Within r²SCAN, CaFeNiSi2 (I-4m2, tetragonal) (under biaxial strain of -3% in the (001) plane, other dimensions fixed) is found to have a density of states N(E) averaged over approximately EF ± 0.2 eV of 0.370 states/eV per atom, a strain energy per atom of 28.94 meV per atom and an avg. in-plane stress (+ = tension) of -10.95 GPa. Within PBEsol, NbNiSi (Imm2) is found to have a density of states N(E) averaged over approximately EF ± 0.2 eV of 0.464 states/eV per atom and a total-energy difference E − E_Pnma of 67.88 meV per atom. Within r²SCAN, PtAl7 (P-1, triclinic) is found to have a density of states N(E) averaged over approximately EF ± 0.2 eV of 0.306 states/eV per atom. Within PBEsol+SOC, the (110) face of Ti4FeZn (P4/mmm, tetragonal) (thickness t = 4.2 Å) is found to have a density of states N(E) averaged over approximately EF ± 0.2 eV of 1.173 states/eV per atom, a largest on-site spin moment of 0.531 μ_B and a maximum absolute site-resolved orbital moment m_orb of 0.009 μ_B. A (111) thin film of tantalum dihydride (TaH2) (roughly 10 Å in thickness, outermost H sites occupied by Cl) was studied in MS-B86bl, where its density of states N(E) averaged over approximately EF ± 0.2 eV equals 0.381 states/eV per atom. Within vdW-DF3-opt1, NbCdBr4 (C2/m, monoclinic) is found to have a density of states N(E) averaged over approximately EF ± 0.2 eV of 0.484 states/eV per atom. The (001) face of tetratantalum hafnium pentacarbide (HfTa4C5) (I4/m, tetragonal) (thickness t = 8.9 Å) was studied in TASK (remark: doubtful), where its density of states N(E) averaged over approximately EF ± 0.2 eV equals 0.272 states/eV per atom. Within PBEsol, RuRhNiAl3 (P4mm, tetragonal) is found to have a density of states N(E) averaged over approximately EF ± 0.2 eV of 0.281 states/eV per atom, a Voigt–Reuss–Hill shear modulus of 113.0 GPa, an aggregate Young's modulus Y (VRH) of 285.2 GPa, a C11 of 326.8 GPa, a C12 of 135.2 GPa and a C13 of 128.9 GPa. Within r²SCAN, 3R-niobium(IV) selenide (R3m, rhombohedral) (-1.5% uniaxial deformation along [11-20]) is found to have a density of states N(E) averaged over approximately EF ± 0.2 eV of 0.896 states/eV per atom and a Fermi velocity averaged over the Fermi surface of 2.395 10⁵ m/s. A15 Nb3Si (Pm-3n, cubic) was studied in OFR2, where its density of states N(E) averaged over approximately EF ± 0.2 eV equals 1.306 states/eV per atom. Ti3MoAl2 (P-3m1, trigonal) (+1.5% uniaxial deformation along [0001]) was studied in r²SCAN (remark: doubtful: the average over energy may be far from the value at the Fermi level itself, and can even change the other way), where its density of states N(E) averaged over approximately EF ± 0.2 eV equals 0.411 states/eV per atom. Pd2In3 (P-3m1, trigonal) (-0.8% (0001) biaxial strain) was studied in optB86b-vdW, where its density of states N(E) averaged over approximately EF ± 0.2 eV equals 0.302 states/eV per atom. L21 Ni2CuSn (under biaxial strain of -3% in the (111) plane, other dimensions fixed) was studied in r²SCAN, where its density of states N(E) averaged over approximately EF ± 0.2 eV equals 0.479 states/eV per atom, its Fermi velocity averaged over the Fermi surface equals 6.825 10⁵ m/s, its strain energy per atom equals 32.00 meV per atom and its avg. in-plane stress (+ = tension) equals -14.35 GPa. Within rev-vdW-DF2, ordered Sn0.375Si0.625 (R3m, rhombohedral) (at a pressure of 2 GPa) is found to have a density of states N(E) averaged over approximately EF ± 0.2 eV of 0.027 states/eV per atom. Pd3In2S2 (R-3m) was studied in r2SCAN+D3(BJ), where its density of states N(E) averaged over approximately EF ± 0.2 eV equals 0.406 states/eV per atom. Within SCAN, AgGeNO (Pmmn, orthorhombic) is found to have a density of states N(E) averaged over approximately EF ± 0.2 eV of 0.145 states/eV per atom. Within r²SCAN, FeMn3Ni3 (R3m, rhombohedral) is found to have a density of states N(E) averaged over approximately EF ± 0.2 eV of 1.462 states/eV per atom. Within AM05, MgAu2ZnAl (P3m1) is found to have a density of states N(E) averaged over approximately EF ± 0.2 eV of 0.259 states/eV per atom. Ag5Sn2 (P-1, triclinic) was studied in HSE06, where its density of states N(E) averaged over approximately EF ± 0.2 eV equals 0.250 states/eV per atom. PtLi2In (P4/mmm, tetragonal) (lattice parameters set to PtAu2In values) was studied in PBEsol, where its density of states N(E) averaged over approximately EF ± 0.2 eV equals 0.348 states/eV per atom, its Fermi velocity averaged over the Fermi surface equals 8.023 10⁵ m/s, its Drude plasma energy ħω_p averaged over directions equals 6.511 eV, its ab-plane unscreened plasma frequency equals 6.894 eV, its c-axis Drude plasma frequency equals 5.666 eV and its (ρλ)_avg over directions equals 11.07 10⁻¹⁶ Ω m². Within SG4, a (10-10) thin film of CaBi (roughly 13 Å in thickness, outermost Ca sites occupied by Mg) is found to have a density of states N(E) averaged over approximately EF ± 0.2 eV of 0.552 states/eV per atom. VMoC (P31m, trigonal) was studied in HSE06, where its density of states N(E) averaged over approximately EF ± 0.2 eV equals 0.427 states/eV per atom. Within PBEsol, ZrAgPdAl (F-43m, cubic) is found to have a density of states N(E) averaged over approximately EF ± 0.2 eV of 0.408 states/eV per atom, a Fermi velocity averaged over the Fermi surface of 4.730 10⁵ m/s, a Voigt–Reuss–Hill shear modulus of 26.14 GPa, an aggregate Young's modulus Y (VRH) of 74.04 GPa, a Drude plasma energy ħω_p averaged over directions of 3.851 eV and a (ρλ)_avg over directions of 16.98 10⁻¹⁶ Ω m². Within HISS, the (001) face of Pd5Ag2 (C2/c, monoclinic) (thickness t = 10.7 Å) is found to have a density of states N(E) averaged over approximately EF ± 0.2 eV of 0.702 states/eV per atom.